First-principles data

Q: What does r²SCAN give for CoCs5Cl5F3 in P4mm, tetragonal?
A: The unit cell volume is 389.6 Å³ and the number of formula units Z is 1.

Task: estimate the GGA-PBE result for Co2AgAl in Fm-3m.
Answer: cell volume (16 atoms) 210.6 Å³

Q: What does LDA give for H4NBr in P-43m?
A: The volume of the unit cell is 58.35 Å³ and the number of formula units Z is 1.

Q: What does SevenNet-0 (machine-learned potential) give for Al5N3As2 in C2, monoclinic?
A: The unit cell volume is 290.5 Å³, the number of formula units Z is 2 and the volume per atom is 14.53 Å³.

Q: What does CHGNet 0.3.0 (machine-learned potential) give for Zr2N2S in P-3m1?
A: The unit cell volume (5 atoms) is 75.32 Å³.

Q: What does r2SCAN+U give for CoBi2O5 in C2/c, monoclinic?
A: The cell volume (64 atoms) is 988.2 Å³.

Q: What does r2SCAN+rVV10 give for Pa3NaK4Se8 in R-3m, rhombohedral?
A: The cell volume V (hexagonal axes) is 1416 Å³ and the number of formula units Z is 3.

Q: What does BLYP give for SnCaN2 in R-3m, rhombohedral?
A: The unit cell volume (hexagonal axes) is 247.8 Å³, the number of formula units Z is 3 and the volume per atom is 20.65 Å³.

Q: What does HSE give for BiCuNa2 in Cmcm, orthorhombic?
A: The volume of the conventional unit cell is 417.8 Å³ and the number of atoms in the cell is 16.

Task: estimate the PET-MAD-S 1.6 (machine-learned potential) result for Pt2PN3 in P21.
Answer: unit cell volume (12 atoms) 131.8 Å³

Q: What does r²SCAN give for SiGe in P3m1?
A: The cell volume V is 128.2 Å³ and the number of formula units Z is 3.

Q: What does r2SCAN+rVV10 give for Bi4PdRhBa2 in Amm2, orthorhombic?
A: The volume of the conventional unit cell (Z = 2) is 480.6 Å³ and the volume per atom is 30.04 Å³.

Task: estimate the MACE-MPA-0 (machine-learned potential) result for MgGa2HfO6 in R3.
Answer: unit cell volume (hexagonal axes) 325.2 Å³ and number of formula units Z 3

Task: estimate the r2SCAN+rVV10 result for HoHCl2 in P63/mmc.
Answer: cell volume V 152.4 Å³, number of atoms in the cell 8 and volume per atom 19.05 Å³

Task: estimate the MACE-MPA-0+D3(BJ) (machine-learned potential) result for In2LuGaO6 in R3, rhombohedral.
Answer: unit cell volume (hexagonal axes) 366.8 Å³ and number of formula units Z 3

Q: What does r²SCAN give for Hf2Pd3Ag in P4mm?
A: The volume of the conventional unit cell (Z = 1) is 103.2 Å³.

Task: estimate the r²SCAN result for Sn3InNi12 in P4/mmm, tetragonal.
Answer: volume of the unit cell 201.1 Å³ and number of formula units Z 1

Q: What does GFN1-xTB (tight binding) give for Ti4InCN2 in P-6m2?
A: The unit cell volume is 81.38 Å³ and the number of formula units Z is 1.

Q: What does optB86b-vdW give for CoPt2 in Immm?
A: The cell volume V is 84.28 Å³ and the number of formula units Z is 2.

Task: estimate the r2SCAN+rVV10 result for Au2AgTiP5 in C2/m, monoclinic.
Answer: unit cell volume (Z = 4) 615.6 Å³

Task: estimate the GGA-PBEsol result for Nb3V2Ge in Cmmm.
Answer: cell volume 186.0 Å³ and number of formula units Z 2

Task: estimate the r²SCAN result for ordered Cd0.5Hg0.5S in R3m, rhombohedral.
Answer: cell volume (hexagonal axes, 24 atoms) 617.0 Å³

Q: What does r2SCAN+rVV10 give for PbO2H2 in P21/m, monoclinic?
A: The unit cell volume (Z = 2) is 116.7 Å³.

Q: What does r²SCAN give for NaNbTe2 in R3m?
A: The volume of the conventional unit cell (hexagonal axes) is 305.9 Å³, the number of atoms in the cell is 12 and the volume per atom is 25.49 Å³.

Task: estimate the r2SCAN+rVV10 result for C12H12O2 in P21/c.
Answer: cell volume V 438.9 Å³ and number of atoms in the cell 52

Q: What does r2SCAN+rVV10 give for La4Sb3S in R-3m, rhombohedral?
A: The cell volume (hexagonal axes, 24 atoms) is 774.5 Å³.

Task: estimate the PET-OMAD-S (machine-learned potential) result for CaCuO2 in P4/mmm.
Answer: unit-cell volume 45.92 Å³, number of formula units Z 1 and volume per atom 11.48 Å³

Q: What does r²SCAN give for Be2Pd3Sr in P6/mmm, hexagonal?
A: The unit cell volume is 94.02 Å³ and the number of atoms in the cell is 6.

Task: estimate the r²SCAN result for PdSr in Cmcm, orthorhombic.
Answer: unit cell volume 217.0 Å³ and number of formula units Z 4

Task: estimate the GGA-PBEsol result for Sc2AsTe in P63/mmc, hexagonal.
Answer: unit-cell volume (Z = 2) 175.9 Å³

Q: What does LDA give for MgCo2Al3 in P4/mmm?
A: The volume of the unit cell (Z = 1) is 80.07 Å³ and the volume per atom is 13.34 Å³.

Task: estimate the r²SCAN result for TaGe2 in I4/mmm, tetragonal.
Answer: unit cell volume 96.53 Å³ and number of atoms in the cell 6